First-principles data

Mg2CoNb2O8 in C2/c / r²SCAN+U shifted to the HSE06 gap / E_onset (direct absorption, α = 1/μm) 4.13 eV / computed optical absorption onset relative to Eg 0.19 eV / E_onset (direct absorption, α = 10/μm) 4.58 eV / α_dir(589 nm) 0.00 per μm / ideal PCE at 0.5 μm absorber thickness (direct transitions only) 0.0 %